First-principles data

crystal & symmetry & system & method & lowest optical phonon at the zone centre (negative if imaginary) [cm⁻¹] \\
\hline
WCa$_{3}$O$_{6}$ & P2$_{1}$/c, #14 & (100)-plane biaxial strain: +2.4% & HSEsol+SOC & 74.48 \\